With r²SCAN shifted to the HSE06 gap, we obtain for Zn₄P₆N₁₂Te [I4̄3m] a photon energy at which the direct absorption coefficient reaches 10 μm⁻¹ of 5.98 eV, a linear absorption coefficient (direct transitions, 589 nm) of 0.00 per μm and an ideal solar cell efficiency η (thickness L = 0.5 μm, direct absorption) of 0.0 %. Calculations on YAu2 [Cmcm] with r²SCAN yield a density of states at the Fermi level of 0.51 per eV per atom.